Calculated properties

According to r2SCAN and r2SCAN+rVV10, Ga4GeSb2Se (space group I-42m) has an optical dielectric constant of 14.4, a vibrational part of the static dielectric constant of 2.72, an index of refraction of 3.80, a birefringence of 0.051, a normal-incidence reflectance below the band gap of 0.340 and an electronic polarizability of 40.6 Å³ per formula unit.